Calculated properties

* PbCu3 [P6_3/mmc]: DFT (r2SCAN) unit-cell volume (Z = 2) 122.8 Å³